Computed values

- KCa3N12 (P6/mmm): PBEsol lowest plasma frequency ω_p along any direction 2.00 eV, largest plasma energy ħω_p along any direction 2.32 eV, root-mean-square band velocity at E_F 2.21 10⁵ m/s, resistivity scaling figure of merit ρ_0 × λ 24.9 10⁻¹⁶ Ω m², resistivity times electron mean free path along the axis where the product is smallest 24.3 10⁻¹⁶ Ω m², resistivity–mean free path product along the least favorable axis 25.2 10⁻¹⁶ Ω m²